Computed values

LAK predicts that SrZn2P2 (No. 164) has a cell volume of 105.9 Å³ and a number of atoms in the cell of 5.
GGA-PBEsol gives VWO5 (Amm2) a cell volume of 173.1 Å³, a number of atoms in the cell of 14 and a volume per atom of 12.36 Å³.
vdW-DF3-opt2 predicts that TlGaSSe (No. 186) has a cell volume of 208.1 Å³ and a number of formula units Z of 2.
GGA-PBEsol predicts that NbMo2 (No. 139) has a cell volume of 96.00 Å³, a number of atoms in the cell of 6 and a volume per atom of 16.00 Å³.
GGA-PBE gives ferroelectric NaNO2 a cell volume (8 atoms) of 112.6 Å³.
WC gives TaNb2Ge6 (C222) a cell volume (18 atoms) of 286.9 Å³.
PBE+U gives Ba6MnCo3O12 (No. 5) a cell volume of 648.6 Å³ and a number of atoms in the cell of 44.
MACE-MPA-0 (machine-learned potential) gives Ta5Al (No. 12) a cell volume (12 atoms) of 213.2 Å³.
GGA-PBE predicts that Sn3Si7C2 (No. 156) has a cell volume of 260.1 Å³ and a number of formula units Z of 1.
r²SCAN predicts that BiO2 (No. 136) has a cell volume (6 atoms) of 92.45 Å³.
r²SCAN predicts that MnSn6 (No. 63) has a cell volume (Z = 4) of 714.1 Å³ and a volume per atom of 25.50 Å³.
TM predicts that CoNi7 (No. 225) has a cell volume (32 atoms) of 334.9 Å³.
GGA-PBEsol predicts that CoNi2Cu3Sn6 (No. 148) has a cell volume (hexagonal axes, Z = 3) of 625.3 Å³.
GFN1-xTB (tight binding) predicts that SnPt3SSe7 (No. 156) has a cell volume of 223.7 Å³ and a number of atoms in the cell of 12.
PET-MAD-S 1.6 (machine-learned potential) predicts that CaLaPd2P2 (No. 12) has a cell volume of 244.5 Å³ and a number of atoms in the cell of 12.
r²SCAN predicts that VTaSe4 (No. 13) (remark: doubtful) has a cell volume of 261.3 Å³ and a number of atoms in the cell of 12.